Ti4AlCN4 (R3m) was studied in PW91, where its unit cell volume (hexagonal axes, 30 atoms) equals 288.6 Å³.